Calculated properties

LaSbS2F2 (Pmn2_1, No. 31) was studied in DFT-LDA, where its conventional cell volume (12 atoms) equals 212.3 Å³.
Within PET-OMat (a learned potential that was trained on PBE), at its own relaxed structure and not DFT's, B2 TlBr is found to have a conventional cell volume (Z = 1) of 66.48 Å³ and a volume per atom of 33.24 Å³.
Within r2SCAN+rVV10, CuBe2GaTe4 (I-42m, No. 121) is found to have a conventional cell volume of 393.6 Å³ and a number of formula units Z of 2.
Within PET-MAD-S 1.6 (machine-learned potential), TlAlF4 (I4/mcm, No. 140) is found to have a conventional cell volume of 328.4 Å³ and a number of atoms in the cell of 24.
Within hybrid DFT (HSE06), ordered CaIrSi0.75Ge0.25 (R3, No. 146) is found to have a conventional cell volume (hexagonal axes, 36 atoms) of 770.1 Å³ and a volume per atom of 21.39 Å³.
Within hybrid DFT (HSE06), GaAu2Cu9 (P-3m1) is found to have a conventional cell volume of 158.6 Å³ and a number of atoms in the cell of 12.
Ti4NbC4 (I4/m, No. 87) was studied in DFT (r2SCAN), where its conventional cell volume (18 atoms) equals 206.8 Å³.
V6MoFe (Cmmm, No. 65) was studied in DFT (r2SCAN), where its conventional cell volume equals 208.5 Å³, its number of formula units Z equals 2 and its volume per atom equals 13.03 Å³.
Within DFT (r2SCAN), ZnSe (P42/mnm) is found to have a conventional cell volume (Z = 4) of 191.3 Å³ and a volume per atom of 23.91 Å³.
Heusler MgNi2In was studied in DFT-LDA, where its conventional cell volume (16 atoms) equals 220.5 Å³.
Si2GeO6 (Cm, No. 8) was studied in DFT (PBEsol), where its conventional cell volume (Z = 2) equals 159.0 Å³ and its volume per atom equals 8.832 Å³.
ordered WSe0.5Te1.5 (Pm, No. 6) was studied in PBE+D3(BJ), where its conventional cell volume equals 284.4 Å³, its number of atoms in the cell equals 12 and its volume per atom equals 23.70 Å³.
MnOsF6 (R-3) was studied in r2SCAN+U, where its conventional cell volume (hexagonal axes) equals 324.2 Å³ and its number of formula units Z equals 3.
Within MACE-MPA-0 (machine-learned potential), PdNi3B2 (Fmm2, No. 42) is found to have a conventional cell volume (24 atoms) of 231.9 Å³.
TaMo5W3 (Imm2, No. 44) was studied in DFT (PBEsol), where its conventional cell volume equals 281.4 Å³ and its number of atoms in the cell equals 18.
Within DFT (PBEsol), Ga6AlN3Sb4 (Imm2, No. 44) is found to have a conventional cell volume (Z = 2) of 559.1 Å³ and a volume per atom of 19.97 Å³.